Calculations on AgAu₂CuSn₂ [Immm] with PET-OMat-S (machine-learned potential) yield a unit cell volume (12 atoms) of 237.9 Å³.
Calculations on α-zirconium nitride bromide with r2SCAN+rVV10 yield a unit cell volume (Z = 2) of 128.9 Å³ and a volume per atom of 21.49 Å³.
With DFT (PBE), we obtain for ErRhTe [F-43m] a unit cell volume (12 atoms) of 273.5 Å³ and a volume per atom of 22.79 Å³.
Calculations on Co₂Cu₂Sb₄Ti₃ [P4̄m2] with DFT (r2SCAN) yield a unit cell volume (Z = 1) of 203.7 Å³.
With DFT (r2SCAN), we obtain for Sb3Al2PAs4 [R3m] a unit cell volume (hexagonal axes) of 882.5 Å³ and a number of formula units Z of 3.
Calculations on IrNiTi₆ [Pm3̄] with DFT (PBEsol) yield a unit cell volume (Z = 1) of 118.8 Å³.
Calculations on Ge₃MoZr₄ [I4/mcm] with PET-OMat-S (machine-learned potential) yield a unit cell volume (Z = 4) of 595.7 Å³ and a volume per atom of 18.62 Å³.
Calculations on CdSiTi₂ [P4/mmm] with DFT (PBEsol) yield a unit cell volume of 63.87 Å³, a number of formula units Z of 1 and a volume per atom of 15.97 Å³.
Calculations on CGe₃Si₄ [P4̄m2] with r2SCAN+rVV10+SOC yield a unit cell volume (8 atoms) of 143.9 Å³.
Calculations on CuAu-type GaInP₂ with PBE+D3(BJ) yield a unit cell volume of 91.06 Å³ and a number of formula units Z of 1.
With DFT (PBEsol), we obtain for In4BPSb4 [R3m] a unit cell volume (hexagonal axes) of 898.4 Å³ and a number of atoms in the cell of 30.
Calculations on Ba₂BrCClN₂ [Cm] with SevenNet-0+D3(BJ) (machine-learned potential) yield a unit cell volume (14 atoms) of 361.2 Å³.
With hybrid DFT (HSE06), we obtain for Pb3Ce4Zr3O20 [Pmm2] a unit cell volume of 379.2 Å³ and a number of atoms in the cell of 30.
With DFT (r2SCAN), we obtain for Au₄Mg₇Pt₂₃ [Cmmm] a unit cell volume of 1052 Å³ and a number of atoms in the cell of 68.
With DFT (LDA), we obtain for CrMnTe₂ [P4/mmm] a unit cell volume of 82.74 Å³ and a number of atoms in the cell of 4.
With r2SCAN0, we obtain for Cs₂₄O₂₄Pr₇Ti [Cm] a unit cell volume of 3115 Å³ and a number of atoms in the cell of 112.
With r2SCAN+D3(BJ), we obtain for Se₁₀Ti₂Zr₃ [C2/m] a unit cell volume of 724.6 Å³ and a number of formula units Z of 2.
With SevenNet-l3i5+D3(BJ) (machine-learned potential), we obtain for F₆KMnRb [F4̄3m] a unit cell volume (36 atoms) of 600.0 Å³.
With HSE12s, we obtain for Al₂CoY [Cmcm] a unit cell volume (Z = 4) of 278.6 Å³ and a volume per atom of 17.42 Å³.
Calculations on RhTe₈ [P1̄] with r2SCAN+rVV10 yield a unit cell volume (Z = 1) of 274.4 Å³ and a volume per atom of 30.49 Å³.
Calculations on HfS₃Se₅V₃ [P3m1] with r2SCAN+D3(BJ) yield a unit cell volume (Z = 1) of 246.0 Å³.
Calculations on Ba2Rh2Zn [Immm] with PET-MAD-S 1.6 (machine-learned potential) yield a unit cell volume of 242.6 Å³, a number of formula units Z of 2 and a volume per atom of 24.26 Å³.
Calculations on MoN₂₄Ta₃W₁₂ [Cm] with DFT (r2SCAN) yield a unit cell volume of 884.8 Å³ and a number of formula units Z of 2.
With DFT (r2SCAN), we obtain for Ag3ScSb3Se8 [R-3m] a unit cell volume (hexagonal axes, 45 atoms) of 1098 Å³.